Computed values

Ti2TaS6 [P-31m] / r²SCAN+rVV10 / E_hull 0.0 meV/atom / E_coh per atom 5.49 eV atom⁻¹ / density of states at the Fermi level 0.40 per eV per atom / γ_bare 8.55 mJ/(mol K²) / theoretical density 4.47 g/cm³ / heat of formation with spin-orbit effects included -1.420 eV atom⁻¹
HfTi3N2 [C2/m] / DFT-r2SCAN / E_hull 110 meV/atom / E_coh per atom 6.32 eV atom⁻¹ / density of states at the Fermi level 0.66 per eV per atom / γ_bare 9.30 mJ/(mol K²) / theoretical density 7.34 g/cm³ / heat of formation with spin-orbit effects included -1.324 eV atom⁻¹